Formula	Symmetry	Theory	Result
La3 Ru3 Zn8	Immm, No. 71	r2SCAN	worst-axis resistivity scaling figure of merit ρ$_{0}$ × λ 29.4 ×10⁻¹⁶ Ω m²
Sr3ZnGe3	C2/m	r2SCAN	worst-axis resistivity scaling figure of merit ρ$_{0}$ × λ 183 ×10⁻¹⁶ Ω m²
Hf4 Ir3 Zn1	I4/mmm, No. 139	r2SCAN	worst-axis resistivity scaling figure of merit ρ$_{0}$ × λ 20.0 ×10⁻¹⁶ Ω m²
La10Ge3Te3	P-62m	r2SCAN	worst-axis resistivity scaling figure of merit ρ$_{0}$ × λ 52.5 ×10⁻¹⁶ Ω m²; transport spin polarization 54 %
Co1 Fe1 Y1	Imma, No. 74	r2SCAN	worst-axis resistivity scaling figure of merit ρ$_{0}$ × λ 20.9 ×10⁻¹⁶ Ω m²; transport spin polarization 19 %
Pd8 Rh1 Zn2	C2/m, No. 12	r2SCAN	worst-axis resistivity scaling figure of merit ρ$_{0}$ × λ 16.3 ×10⁻¹⁶ Ω m²; transport spin polarization 11 %
Ca1 Ni2 Zn4	I4/mmm, No. 139	r2SCAN	worst-axis resistivity scaling figure of merit ρ$_{0}$ × λ 15.7 ×10⁻¹⁶ Ω m²
Al2 B1 La1 Tc2	P4/mmm, No. 123	r2SCAN	worst-axis resistivity scaling figure of merit ρ$_{0}$ × λ 24.6 ×10⁻¹⁶ Ω m²; transport spin polarization -9 %
B2 C1 N1 Pd2 Y2	P4mm, No. 99	r2SCAN	worst-axis resistivity scaling figure of merit ρ$_{0}$ × λ 15.6 ×10⁻¹⁶ Ω m²
Ca8 Pd2 Sn1	C2/m, No. 12	r2SCAN	worst-axis resistivity scaling figure of merit ρ$_{0}$ × λ 48.7 ×10⁻¹⁶ Ω m²
P1 Si1 Y2	Cmcm, No. 63	r2SCAN	worst-axis resistivity scaling figure of merit ρ$_{0}$ × λ 49.6 ×10⁻¹⁶ Ω m²
Au2 In4 Pr1	Pnma, No. 62	r2SCAN	worst-axis resistivity scaling figure of merit ρ$_{0}$ × λ 49.9 ×10⁻¹⁶ Ω m²
4H-BaRhO$_{3}$	-	r2SCAN	worst-axis resistivity scaling figure of merit ρ$_{0}$ × λ 59.1 ×10⁻¹⁶ Ω m²; transport spin polarization -100 %
In2 Ir1 Zr6	P-62m, No. 189	r2SCAN	worst-axis resistivity scaling figure of merit ρ$_{0}$ × λ 26.2 ×10⁻¹⁶ Ω m²; transport spin polarization 17 %
Ru2 Si2 Tb1	I4/mmm, No. 139	r2SCAN	worst-axis resistivity scaling figure of merit ρ$_{0}$ × λ 16.4 ×10⁻¹⁶ Ω m²
B2 Co5 Si1 Zn2	P4/mbm, No. 127	r2SCAN	worst-axis resistivity scaling figure of merit ρ$_{0}$ × λ 35.9 ×10⁻¹⁶ Ω m²
Ca2Zn2Ga3	C2/m	r2SCAN	worst-axis resistivity scaling figure of merit ρ$_{0}$ × λ 19.8 ×10⁻¹⁶ Ω m²
Cu2 Te2 Tl1	I4/mmm, No. 139	r2SCAN	worst-axis resistivity scaling figure of merit ρ$_{0}$ × λ 97.4 ×10⁻¹⁶ Ω m²
Zr8Pt3Ag	P4/mmm	r2SCAN	worst-axis resistivity scaling figure of merit ρ$_{0}$ × λ 33.8 ×10⁻¹⁶ Ω m²
Au2 Bi5 Ca4	P2/m, No. 10	r2SCAN+rVV10	worst-axis resistivity scaling figure of merit ρ$_{0}$ × λ 39.3 ×10⁻¹⁶ Ω m²
Ga1 Rh2 Y3	P4/mmm, No. 123	r2SCAN	worst-axis resistivity scaling figure of merit ρ$_{0}$ × λ 18.0 ×10⁻¹⁶ Ω m²
Au3 La2 Pd1 Zn4	P-4m2, No. 115	r2SCAN	worst-axis resistivity scaling figure of merit ρ$_{0}$ × λ 29.4 ×10⁻¹⁶ Ω m²
Co3 Ge4 Mn1 Y2	P-4m2, No. 115	r2SCAN	worst-axis resistivity scaling figure of merit ρ$_{0}$ × λ 86.3 ×10⁻¹⁶ Ω m²
TiPd2	Immm	r2SCAN	worst-axis resistivity scaling figure of merit ρ$_{0}$ × λ 20.1 ×10⁻¹⁶ Ω m²
Ca3 Na1 O6 Pt1	R-3c, No. 167	r2SCAN	worst-axis resistivity scaling figure of merit ρ$_{0}$ × λ 91.3 ×10⁻¹⁶ Ω m²; transport spin polarization -100 %
Mo3 Si4 Tm2	P2$_{1}$/c, No. 14	r2SCAN	worst-axis resistivity scaling figure of merit ρ$_{0}$ × λ 67.9 ×10⁻¹⁶ Ω m²
C4 Lu4 Ni13	Cmmm, No. 65	r2SCAN	worst-axis resistivity scaling figure of merit ρ$_{0}$ × λ 28.2 ×10⁻¹⁶ Ω m²
CuCm$_{2}$O$_{4}$	I4/mmm, No. 139	r2SCAN+U	worst-axis resistivity scaling figure of merit ρ$_{0}$ × λ 312 ×10⁻¹⁶ Ω m²
C2 Sc3 Te2 Zr1	P3m1, No. 156	r2SCAN	worst-axis resistivity scaling figure of merit ρ$_{0}$ × λ 164 ×10⁻¹⁶ Ω m²
Bi3 Pd2 Sr3	Cmcm, No. 63	r2SCAN+rVV10	worst-axis resistivity scaling figure of merit ρ$_{0}$ × λ 57.6 ×10⁻¹⁶ Ω m²
Au1 Mg1 Rh1 Zn1	Pmmm, No. 47	r2SCAN	worst-axis resistivity scaling figure of merit ρ$_{0}$ × λ 26.1 ×10⁻¹⁶ Ω m²
Ca2PdZn6	P-3m1	r2SCAN	worst-axis resistivity scaling figure of merit ρ$_{0}$ × λ 16.1 ×10⁻¹⁶ Ω m²